Computed values

DFT (LDA) predicts that CsNaCdSe2 in I-4m2 has a lowest optical phonon at the zone centre (negative if imaginary) of 53.09 cm⁻¹.
DFT (LDA) predicts that 2H-niobium disulfide in P63/mmc has a lowest optical phonon at the zone centre (negative if imaginary) of 44.95 cm⁻¹.
EAM (force field) predicts that Ta5WCo4 in P4/mmm has a lowest optical phonon at the zone centre (negative if imaginary) of 49.29 cm⁻¹.
DFT-r2SCAN predicts that CaRuPb2O6 in R-3 has a lowest optical phonon at the zone centre (negative if imaginary) of 68.43 cm⁻¹.
DFT-HSE06 gives Ge5Si3 in Amm2 a lowest optical phonon at the zone centre (negative if imaginary) of 72.67 cm⁻¹.
HSE12s predicts that PdAuZn in I4mm (remark: doubtful: it relaxed to a cell whose proportions differ from the given one's by over 8%) has a lowest optical phonon at the zone centre (negative if imaginary) of 101.1 cm⁻¹.
DFT-PBEsol gives MgZn2SSe2 in Cmc21 a lowest optical phonon at the zone centre (negative if imaginary) of 55.38 cm⁻¹, a mean electronic relative permittivity of 5.963 and a long-wavelength refractive index (mean over directions) of 2.442.
GFN1-xTB (tight binding) gives WMoSe4 in Cm (P = 2 GPa) (remark: doubtful: it relaxed to a cell whose proportions differ from the given one's by over 8%) a lowest optical phonon at the zone centre (negative if imaginary) of 88.87 cm⁻¹.
DFT-r2SCAN predicts that BaCaPd in P21/m has a lowest optical phonon at the zone centre (negative if imaginary) of 56.59 cm⁻¹.
DFT-r2SCAN gives VBiO5 in C2/c a lowest optical phonon at the zone centre (negative if imaginary) of 33.81 cm⁻¹.
PET-OMat-S (machine-learned potential) gives TiV2MoO6 in R3 (under biaxial strain of +2.4% in the (11-20) plane, other dimensions fixed) a lowest optical phonon at the zone centre (negative if imaginary) of 177.3 cm⁻¹.
DFT-HSE06 gives YCuMnGe2 in I-4m2 (remark: doubtful) a lowest optical phonon at the zone centre (negative if imaginary) of 91.77 cm⁻¹.
MACE-MPA-0 (machine-learned potential) predicts that CsPbInCl6 in P312 (-2.4% uniaxial strain along [11-20], other dimensions held) has a lowest optical phonon at the zone centre (negative if imaginary) of 20.72 cm⁻¹.
HISS predicts that Au2Cu2TiS4 in I-42m has a lowest optical phonon at the zone centre (negative if imaginary) of -38.73 cm⁻¹.
DFT-PBEsol predicts that BaSrCuSb2 in Cmc21 has a lowest optical phonon at the zone centre (negative if imaginary) of 43.33 cm⁻¹.
SOGGA predicts that D03 Mg3Nd has a lowest optical phonon at the zone centre (negative if imaginary) of 167.7 cm⁻¹.
MACE-MPA-0 (machine-learned potential) predicts that Ge7Si3 in R3m has a lowest optical phonon at the zone centre (negative if imaginary) of 52.41 cm⁻¹.
DFT-r2SCAN predicts that ZnGaAlS2O2 in C2 (under biaxial strain of -2% in the (001) plane) has a lowest optical phonon at the zone centre (negative if imaginary) of 106.1 cm⁻¹.
DFT-r2SCAN gives Sn2Ge4SiC in Fmm2 ([001] axis strained by +2.4%, remaining dimensions unchanged) a lowest optical phonon at the zone centre (negative if imaginary) of 84.30 cm⁻¹.
MACE-MPA-0 (machine-learned potential) gives Ti3In in I4/mmm (uniaxial [001] strain of +2%) a lowest optical phonon at the zone centre (negative if imaginary) of 120.0 cm⁻¹.
DFT-PBEsol gives TaSi3C4 in R3m a lowest optical phonon at the zone centre (negative if imaginary) of 42.48 cm⁻¹.
SevenNet-0+D3(BJ) (machine-learned potential) gives CdSbI in P21/m (remark: doubtful) a lowest optical phonon at the zone centre (negative if imaginary) of 19.36 cm⁻¹.
DFT-r2SCAN predicts that SrGeO2 in Pmmn has a lowest optical phonon at the zone centre (negative if imaginary) of 65.70 cm⁻¹, a mean electronic relative permittivity of 3.621 and a long-wavelength refractive index (mean over directions) of 1.903.
DFT-r2SCAN predicts that Li2BeSiTe4 in I-4 (P = 2 GPa) has a lowest optical phonon at the zone centre (negative if imaginary) of 53.56 cm⁻¹, a mean electronic relative permittivity of 6.466, a long-wavelength refractive index (mean over directions) of 2.543 and a birefringence (extraordinary less ordinary index) of 0.068.